beta-ZnP2 (space group P21/c)
functional: r2SCAN meta-GGA
vibrational free energy at 50 K: 49 meV atom⁻¹
vibrational free energy at 100 K: 47 meV atom⁻¹
vibrational free energy at 200 K: 35 meV atom⁻¹
vibrational free energy at 298 K: 14 meV atom⁻¹
vibrational free energy at 600 K: -90 meV atom⁻¹
vibrational free energy at 1000 K: -286 meV atom⁻¹

Rh2Na2GeSe6 (space group #12)
functional: HSE06 hybrid DFT
calculated energy gap: 1.87 eV

CrAlNiO4 (space group #91), at a temperature of 600 K
functional: r²SCAN+U
lattice thermal conductivity along the a axis: 18 W/(m K)
phonon thermal conductivity along b: 18 W/(m K)
c-axis lattice thermal conductivity: 18 W/(m K)

Ba5Sb3F (space group I4/mcm)
functional: r²SCAN+rVV10
mean Ba Bader volume: 30.7 Å³
mean Sb Bader volume: 56.7 Å³
mean F Bader volume: 16.4 Å³

Mo4NbHf (space group #65)
functional: r2SCAN meta-GGA
unscreened intraband plasma energy: 6.28 eV
lowest bare plasma energy over all polarisations: 5.02 eV
lowest-energy plasmon: 10.94 eV
solar absorptivity of the opaque material: 35 %
fraction of daylight transmitted by a 10-nm-thick film: 14 %
width of the hyperbolic frequency range: 0.00 eV

Al3Hf12Mg (space group #123), neutral Mg antisite on the Al site (site 1 of 2), 32-site supercell, all Δμ = 0 relative to the elemental phases
functional: r²SCAN+D3(BJ)
formation enthalpy: 1.28 eV

I-42d CdSnAs2(101) grown on I-42d AgAlTe2(101), coincidence cell 2
functional: r²SCAN+rVV10
interface separation work (W_sep): 0.63 J m-2
shortest cross-interface distance d_min: 2.42 angstrom
interface dipole: 0.11 eV

ScPSe3S (space group P-1)
functional: r²SCAN+rVV10
centroid of the occupied S 3p PDOS (E_VBM = 0): -2.87 eV

Fm-3m CaO(100)/Pn-3m SiC2N4(100) stack
functional: r²SCAN+rVV10 with HSE06 band edges
valence band offset of CaO with respect to SiC2N4: -0.413 eV
conduction band offset of CaO with respect to SiC2N4: -0.664 eV

SnNpRbTe3 (space group #11)
functional: HSE06 hybrid DFT
calculated E_g (direct): 1.17 eV

GaMn2Sc6 (space group #71)
functional: r2SCAN meta-GGA
volume: 20.9 A^3/atom

TiZnF6 (space group #148), H in an interstitial position, defect formation energy minimized over growth conditions
functional: r²SCAN with HSE06 band edges
formation energy (charge +1, Fermi level at VBM): -3.50 eV
formation energy (charge 0, Fermi level at VBM): 1.89 eV
formation energy (charge -1, Fermi level at VBM): 8.38 eV